Simulation summary

Compound	Symmetry	Method	Result
LiLaMg11	C2/m	r2SCAN meta-GGA	mean Bader basin volume V_Bader of Li 4.0 Å³; mean Bader basin volume V_Bader of La 30.6 Å³; mean Bader basin volume V_Bader of Mg 20.2 Å³
Al5 Cu1 Pd4	#123	r2SCAN meta-GGA	mean Bader basin volume V_Bader of Pd 21.9 Å³; mean Bader basin volume V_Bader of Cu 17.4 Å³; mean Bader basin volume V_Bader of Al 7.0 Å³